Calculated properties

At the r2SCAN+rVV10 level, Ba5Sb3Br in No. 193 shows an energy released on reaction with solid magnesium of 0.00 eV per Mg atom and a first-stage gravimetric Mg uptake capacity of 0.0 %.
At the r2SCAN level, Zr2N in No. 136 shows an energy released on reaction with solid magnesium of 0.00 eV per Mg atom and a first-stage gravimetric Mg uptake capacity of 0.0 %.